{"formula": "BiSbSe2Te", "sg": "C2/m", "case": "sheet, 2 layers", "xc": "PBE+D3(BJ)", "cleaving energy [J/m^2]": 0.42}
{"formula": "W2S3Se", "sg": "Pmc2_1", "case": "two-dimensional crystal, 2 layers", "xc": "SevenNet-0+D3(BJ) (machine-learned potential)", "cleaving energy [J/m^2]": 0.52}
{"formula": "Bi3Se4", "sg": "R-3m", "case": "two-dimensional crystal, 1 layer", "xc": "r²SCAN+D4", "cleaving energy [J/m^2]": 0.23}
{"formula": "alpha-TiCl3", "case": "two-dimensional crystal, 2 layers", "xc": "r²SCAN+D3(BJ)", "remark": "doubtful: the reference from which the result counts may be unsound", "cleaving energy [J/m^2]": 0.08}
{"formula": "3R-MoS2", "case": "two-dimensional crystal, 3 layers", "xc": "PET-OMat-S+D3(BJ) (machine-learned potential)", "cleaving energy [J/m^2]": 0.50}
{"formula": "poitevinite (H2CuSO5)", "case": "two-dimensional crystal, 2 layers", "xc": "PBE+D3(BJ)", "remark": "doubtful", "cleaving energy [J/m^2]": 0.80}
{"formula": "BiInSb4Te9", "sg": "Cm", "case": "two-dimensional crystal, 2 layers", "xc": "PBE+D3(BJ)", "cleaving energy [J/m^2]": 0.46}
{"formula": "C", "sg": "R-3m", "case": "two-dimensional crystal, 2 layers", "xc": "LDA", "cleaving energy [J/m^2]": 0.16}
{"formula": "HfSn2SSe5", "sg": "Cm", "case": "sheet, 2 layers", "xc": "r²SCAN+D3(BJ)", "cleaving energy [J/m^2]": 0.30}
{"formula": "CdCl2", "sg": "R-3m", "case": "two-dimensional crystal, 3 layers", "xc": "PET-MAD-S 1.6+D3(BJ) (machine-learned potential)", "cleaving energy [J/m^2]": 0.24}
{"formula": "GeSb2SeTe3", "sg": "R3m", "case": "sheet, 2 layers", "xc": "LDA", "cleaving energy [J/m^2]": 0.35}
{"formula": "NbS2Br2", "sg": "P-1", "case": "two-dimensional crystal, 1 layer", "xc": "r²SCAN+D3(BJ)", "cleaving energy [J/m^2]": 0.25}